PBEsol predicts that the (010) surface of Ti2VSi3 [Amm2] (9.3 Å film) has a work function of 4.50 eV.
r2SCAN gives a (10-11)-oriented PtAuIn2 surface [P-3m1] (terminated by Pt over In) a work function of 4.59 eV.
r2SCAN gives a (101)-oriented EuRu2Ge2 surface [I4/mmm] (terminated by half a layer of Eu over Ru) a work function of 3.45 eV.
r2SCAN gives a (01-13)-oriented NbBe2C2 surface [P-3m1] a work function of 3.93 eV.